Calculated properties

[DFT-r2SCAN] VFe14Zn [Cmmm]: energy above hull = 15 meV/atom, cohesive energy = 4.49 eV/atom, states at Fermi level = 0.48 per eV per atom, unenhanced Sommerfeld coefficient = 17.9 mJ/(mol K²), density = 7.86 g/cm³
[DFT-r2SCAN] LaCo2Al9 [I41/amd]: energy above hull = 31 meV/atom, cohesive energy = 4.20 eV/atom, states at Fermi level = 0.46 per eV per atom, unenhanced Sommerfeld coefficient = 13.0 mJ/(mol K²), density = 4.35 g/cm³